Calculated properties

Formula	Symmetry	Theory	Net magnetic moment [μB/formula unit]
Ga8 Lu3 Ni3	No. 71	DFT-r2SCAN	0.00
Al7BN8	Cm	DFT-r2SCAN	0.00
tetragonal Heusler Rh2FeSn	-	rVV10	3.91
Ir1 Mn1 Si1	No. 62	DFT-r2SCAN	0.00